Calculated properties

[PET-OMat-S (machine-learned potential)] LaIrNi (P-6m2, hexagonal): frequency of the lowest Γ-point optical mode (negative values denote imaginary frequencies) = 80.64 cm⁻¹
[r2SCAN+rVV10] Ta2Te3 (C2/m), at 600 K: cubic anharmonicity of the forces at classical thermal amplitudes as a percentage of the harmonic term = 23, 100 × τ_4ph⁻¹/τ_total⁻¹ for heat-carrying modes = 6, percentage of κ_lat carried by phonon coherences = 4
[rev-vdW-DF2] PbB2O3F2 (P31m, trigonal): D_calc = 6.20 g/cc, formation energy with respect to competing phases = -16 meV/atom
[r2SCAN] CaMg2Ge2 (I4/mmm, tetragonal): elastic modulus c11 = 109 GPa, elastic modulus c12 = 15.3 GPa, elastic modulus c13 = 29.4 GPa, elastic modulus c33 = 118 GPa, elastic modulus c44 = 22.7 GPa, elastic modulus c66 = 23.5 GPa
[HSE06] Li2LaBiTe4 (P2/m, monoclinic), fixed Li2YBiTe4 cell: computed lowest direct band-gap energy E_dir = 2.128 eV
[r2SCAN+rVV10] HfSeS (P2_1/m, monoclinic): principal EFG component Vzz at the S site = 0.34 ×10²¹ V/m², electric field gradient asymmetry η at the sulfur nucleus = 0.74, absolute value of eQV_zz/h at the sulfur nucleus = 0.573 MHz, highest S NQR frequency = 0.312 MHz
[evGW@r2SCAN] GaAlPAs (Pmm2, orthorhombic), -3% biaxial strain in (001), no Poisson relaxation: computed lowest direct band-gap energy E_dir = 2.281 eV
[r2SCAN] ScPuF6 (Fm-3m, cubic): magnetic moment at the Pu site = 4.39 μ_B